compound & functional & interface energy per unit area [J m-2] \\
\hline
VNi$_2$Ga on InAlAs$_2$(110) & DFT (r2SCAN) & 0.86 \\
GdSi$_2$ on Si(100), with Te segregation & DFT (r2SCAN) & 0.64 \\
HfRu on CdSe(0001) & DFT (r2SCAN) & 0.32 \\
PtGe$_2$ on c-BN(001) & DFT (r2SCAN) & 4.55 \\
BePd on Si(111) & DFT (r2SCAN) & 0.38 \\
HfW$_2$ on CdS(0001) & DFT (r2SCAN) & -0.21 \\
V3Pt on ZnTe(001) & DFT (r2SCAN) & 1.33 \\
YPd$_3$ on diamond(110) & DFT (r2SCAN) & 4.06 \\
Ti$_3$SiC$_2$ on Si(110) & DFT (r2SCAN) & 0.89 \\
YPb$_3$ on Si(100) & DFT (r2SCAN) & 0.55 \\
HfN on Si(110) & DFT (r2SCAN) & 1.31 \\
ZrVSi on CdTe(110) & DFT (r2SCAN) & 0.92 \\
Hf on F-terminated diamond(100) & DFT (r2SCAN) & -2.17 \\
Tl on β-Ga$_2$O$_3$(001) & DFT (r2SCAN) & 1.48 \\
MgEr on Si(001) & DFT (r2SCAN) & -0.72 \\
VPt2 on Cd2SeTe(001) & DFT (r2SCAN) & 1.11 \\